Simulation summary

Crystal & Symmetry & Case & Theory & Remark & Result & lab value \\
\hline
platinum vanadium selenide Pt$_{3}$V$_{2}$Se$_{8}$ & Pbam, No. 55 & - & DFT (r2SCAN) & - & heat of formation -0.61 eV atom⁻¹ & - \\
alpha-rhombohedral boron & - & -0.8% equibiaxial strain in (10$\bar{1}$0) & HSE06@PBE & - & calculated bandgap energy 1.87 eV & unstrained B (phase not stated): band gap 1.55 eV (298 K) \\
GdAuBi & F-43m & - & DFT (r2SCAN) & - & volume per atom 27.9 Å³ per atom & - \\
TaMoO4 & P-6m2 & - & DFT (PBE) & doubtful: it includes the strain energy of another functional's geometry & heat of formation -2.08 eV atom⁻¹ & - \\
hexagonal delafossite CuYO$_{2}$ & - & - & DFT (r2SCAN) & - & calculated lowest direct bandgap 3.01 eV & - \\
BeCr$_{2}$O$_{4}$ (beryllium chromite) & Fd$\bar{3}$m, No. 227 & - & r2SCAN+U & - & incompressibility 212 GPa & - \\
rhombohedral germanium telluride & - & - & optB88-vdW & - & calculated direct band gap 0.519 eV & - \\
BaAgPb intermetallic & P$\bar{6}$m2, No. 187 & - & DFT (r2SCAN) & - & incompressibility 35 GPa & - \\
LaAsS & P2$_{1}$/m, No. 11 & - & r2SCAN+D4 & - & magnetic moment 0.00 μ_B/atom & - \\
CsLu2In8 & P4/mmm & (001) surface & DFT (PBE) & - & surface energy γ 0.21 J m⁻² & - \\
Cd2ZnSe3 & P3m1 & - & PET-OMAD-S (machine-learned potential) & - & Hill shear modulus 18.37 GPa; Young's modulus (Voigt–Reuss–Hill average) 49.49 GPa; single-crystal elastic constant C11 80.97 GPa; single-crystal elastic constant C12 39.80 GPa; single-crystal elastic constant C13 37.16 GPa; single-crystal elastic constant C33 95.32 GPa & - \\
rock-salt CaS & Fm-3m & at 1 GPa & DFT (PBEsol) & - & hole conductivity effective mass (directional harmonic mean) 0.467 m₀; Hill shear modulus 43.34 GPa; Young's modulus (Voigt–Reuss–Hill average) 106.6 GPa; single-crystal elastic constant C11 149.3 GPa; single-crystal elastic constant C12 24.06 GPa & - \\
ZnSiN$_{2}$ (zinc silicon nitride) & P3m1, No. 156 & -1% equibiaxial strain in (10$\bar{1}$0) & GLLB-SC & - & hole conductivity effective mass (directional harmonic mean) 0.967 m₀ & - \\
hexagonal lithium peroxide & - & +1.5% equibiaxial strain in (11$\bar{2}$0) & DFT (PBEsol) & - & min. optical phonon freq. at Γ (imag. as negative) 119.7 cm^-1 & - \\
Ge$_{3}$B$_{4}$O$_{12}$ & I$\bar{4}$3d, No. 220 & - & DFT (r2SCAN) & - & ρ 2.63 g/cm^3; crystal binding energy relative to isolated atoms 5.84 eV atom⁻¹ & - \\
lanthanum nickel platinum germanide La$_{2}$NiPtGe$_{6}$ & P4mm, No. 99 & - & DFT (r2SCAN) & - & magnetic moment 0.00 μ_B/atom & - \\